- tin(II) monofluorophosphate (P2₁/c), indium-for-tin substitution (In_Sn): r2SCAN+rVV10 with HSE06 band edges number of unpaired electrons in the +1 charge state 0.00, number of unpaired electrons in the 0 charge state 1, number of unpaired electrons in the -1 charge state 0.00
- Ag2HgGeTe2S2 (C2), N on S's site: r2SCAN+rVV10 with HSE06 band edges number of unpaired electrons in the 0 charge state 1, number of unpaired electrons in the -1 charge state 0.00
- cubic lanthanum oxide, lanthanum self-interstitial (Laᵢ): r2SCAN with HSE06 band edges number of unpaired electrons in the +3 charge state 0.00, number of unpaired electrons in the +2 charge state 1
- BaAl₂P₄O₁₄ (P1̄), oxygen self-interstitial (Oᵢ): r2SCAN with HSE06 band edges number of unpaired electrons in the +1 charge state 1, number of unpaired electrons in the 0 charge state 0.00, number of unpaired electrons in the -1 charge state 1, number of unpaired electrons in the -2 charge state 0.00
- lithium tantalate (Pnma), carbon-for-oxygen substitution (C_O), site 8d at 0.2 0.6 0.71: r2SCAN with HSE06 band edges number of unpaired electrons in the +4 charge state 0.00, number of unpaired electrons in the 0 charge state 0.00, number of unpaired electrons in the -1 charge state 1, number of unpaired electrons in the -2 charge state 0.00
- Sr₃GeO₅ (P4/ncc), germanium vacancy (V_Ge): r2SCAN with HSE06 band edges number of unpaired electrons in the -4 charge state 0.00
- Bi₄Au₃Y₃ (I4̄3d), interstitial hydrogen (Hᵢ): r2SCAN+rVV10 with HSE06 band edges number of unpaired electrons in the +1 charge state 0.00, number of unpaired electrons in the 0 charge state 1, number of unpaired electrons in the -1 charge state 0.00
- Cu6NbVTe8 (P-42m), Nb on Cu's site, site 2e at 0.5 0 0: r2SCAN+rVV10 with HSE06 band edges (remark: further charges may be stable) number of unpaired electrons in the +1 charge state 1, number of unpaired electrons in the 0 charge state 2, number of unpaired electrons in the -1 charge state 1
- BiTaO4 (Pnna), Bi vacancy: r2SCAN with HSE06 band edges number of unpaired electrons in the +3 charge state 0.00, number of unpaired electrons in the +2 charge state 1, number of unpaired electrons in the +1 charge state 2, number of unpaired electrons in the -3 charge state 0.00
- Ta₇BiO₁₉ (P6̄c2), nitrogen-for-oxygen substitution (N_O), site 12l at 0.1 0.38 0.06: r2SCAN with HSE06 band edges (remark: further charges may be stable) number of unpaired electrons in the +2 charge state 1, number of unpaired electrons in the -1 charge state 0.00
- Cd₂SO₆H₂ (C2/c), nitrogen-for-oxygen substitution (N_O), site 8f at 0.11 0.42 0.41: r2SCAN with HSE06 band edges number of unpaired electrons in the +1 charge state 2, number of unpaired electrons in the 0 charge state 1, number of unpaired electrons in the -1 charge state 0.00
- K₃BAs₂ (C2/c), carbon-for-arsenic substitution (C_As): r2SCAN+rVV10 with HSE06 band edges (remark: further charges may be stable) number of unpaired electrons in the 0 charge state 1, number of unpaired electrons in the -1 charge state 0.00